DFT results

Formula & Space group & System & Functional & Remark & Result \\
\hline
Os$_{2}$Zr & P6$_{3}$/mmc, No. 194 & - & DFT-r2SCAN & - & shear modulus 97.4 GPa; Young's modulus 262 GPa; Poisson ratio 0.34; density 15.6 g/cm³; hydrostatic bulk modulus 280 GPa; universal anisotropy index 0.13 \\
HfSi2O6 & C2/c & at 300 K & DFT-r2SCAN & - & lattice thermal conductivity 11 W/(m K); isotopically pure lattice thermal conductivity 11 W/(m K); lattice thermal conductivity in 100 nm grains 6.6 W/(m K); lattice thermal diffusivity 5.0 mm²/s; isochoric heat capacity 2.11 MJ/(m³ K); heat capacity weighted anharmonic linewidth percent of frequency 1.1 \\
ordered Mg$_{0.5}$Cd$_{0.5}$Te & P3m1, No. 156 & - & r2SCAN+rVV10 & - & mean Bader charge (Mg) 1.60 e; mean Bader charge (Cd) 0.62 e; mean Bader charge (Te) -1.11 e \\
Sr2VS4 & Pnma & - & DFT-r2SCAN & - & volume 25 Å³ per atom \\
ZnK2Ge2O6 & C222_1 & T = 300 K & DFT-r2SCAN & - & lattice thermal conductivity (a) 0.82 W/(m K); lattice thermal conductivity (b) 0.85 W/(m K); lattice thermal conductivity (c) 1.2 W/(m K) \\
Ir$_{6}$WTa & P$\bar{6}$m2, No. 187 & - & MACE-MPA-0 (machine-learned potential) & - & elastic constant C44 165.6 GPa; Poisson's ratio (Hill average) 0.287; longitudinal speed of sound in a polycrystal 5.574 km/s; transverse speed of sound in a polycrystal 3.044 km/s; elastic Debye temperature 410.8 K \\
SnPF$_{7}$ & P1, No. 1 & O dopant on a F site, site at 0.03 0.95 0.43, multiplicity 1, Wyckoff letter a & r2SCAN+rVV10 with HSE06 band edges & - & transition level above valence band (+1/0) 1.28 eV; transition level below conduction band (+1/0) 4.96 eV; transition level above valence band (0/-1) 1.45 eV; transition level below conduction band (0/-1) 4.79 eV \\
Ba2Sb & Fm-3m & - & DFT-PBEsol & - & elastic constant C44 6.29 GPa; Drude plasma energy (mean over directions) 2.483 eV; resistivity times mean free path, ρλ (mean over directions) 29.27 10⁻¹⁶ Ω m²; Poisson's ratio (Hill average) 0.353; longitudinal speed of sound in a polycrystal 2.787 km/s; transverse speed of sound in a polycrystal 1.328 km/s \\
Tm4BS3 & R-3m & - & DFT-PBEsol & - & shear modulus 53 GPa; Young's modulus 136 GPa \\
ordered BaSe$_{0.8}$S$_{0.2}$ & Immm, No. 71 & free carriers (electrons) & r2SCAN + spin-orbit coupling & - & Seebeck coefficient at 300 K (doping 1e+18 per cm³) -497 μV/K; Seebeck coefficient at 300 K (doping 1e+19 per cm³) -301 μV/K; Seebeck coefficient at 300 K (doping 1e+20 per cm³) -125 μV/K; Seebeck coefficient at 300 K (doping 1e+21 per cm³) -33 μV/K \\
MoNb$_{4}$Ta & Cmmm, No. 65 & - & DFT-r2SCAN & - & volume 18 Å³ per atom \\
HgSbP & Cm, No. 8 & uniaxial strain ∥ [010]: -0.8% & r2SCAN-L & - & density of states within about 0.2 eV of the Fermi level 0.057 states/eV per atom \\
Na2H2S & I4/mmm & - & DFT-HSE06 & - & theoretical least direct gap 4.85 eV; theoretical band gap with spin-orbit coupling 4.77 eV \\
Au$_{4}$Nb & R$\bar{3}$m, No. 166 & - & DFT-r2SCAN & - & density of states within about 0.2 eV of the Fermi level 0.463 states/eV per atom \\
Cs2K2RuO4 & C2/m & - & DFT-r2SCAN & without LO-TO splitting & top optical phonon 689 cm⁻¹ \\
LaRu2GeAs & I4mm & - & vdW-DF3-opt1 & - & density of states within about 0.2 eV of the Fermi level 0.451 states/eV per atom \\
YRh4Ga2Al & R-3m & - & DFT-r2SCAN & - & energy of formation -0.9 eV per atom \\
In$_{2}$PtRhBa & P4/nmm, No. 129 & - & DFT-r2SCAN & - & nearest neighbours (Rh–In) 2.67 Å; nearest neighbours (Pt–In) 2.74 Å; nearest neighbours (Ba–Rh) 3.46 Å \\
cubic BaF$_{2}$ (111)/rhombohedral GeSb$_{2}$Te$_{4}$ (0001) interface & - & - & r2SCAN+rVV10 & - & work of separation 0.30 J/m²; shortest distance across 3.49 Å; interface dipole 0.08 eV \\
C$_{8}$H$_{6}$N$_{2}$O$_{2}$S$_{4}$ & P$\bar{1}$, No. 2 & - & PBEsol+D3(BJ) & - & theoretical smallest direct gap 1.301 eV \\
MoLiNaCl$_{6}$ & P$\bar{3}$1c, No. 163 & - & r2SCAN+U & - & site moments (Mo) 1.47 μB \\
GaZn$_{2}$Sc & P4/mmm, No. 123 & - & DFT-r2SCAN & - & shear modulus 49.5 GPa; Young's modulus 125 GPa; Poisson ratio 0.26; density 6.20 g/cm³; hydrostatic bulk modulus 87.1 GPa; universal anisotropy index 1.1 \\
Ruddlesden-Popper IrSr$_{2}$O$_{4}$ & - & (0 0 1) facet & DFT-r2SCAN & - & surface energy 0.7 J/m² \\
BiInO3 & C2/c & - & DFT-r2SCAN & - & distance to the next valence band 0.00 eV \\